Calculated properties

Calculations on C25H20Cl4O8S4Si (I-4) with r²SCAN+rVV10 yield an electrons per atom (filled shells, O 2p) of 4.3, a band centre from the valence band top (filled shells, O 2p) of -4.98 eV, an electrons per atom (filled shells, S 3p) of 3.7, a band centre from the valence band top (filled shells, S 3p) of -3.54 eV, an electrons per atom (filled shells, Cl 3p) of 5.0 and a band centre from the valence band top (filled shells, Cl 3p) of -3.68 eV.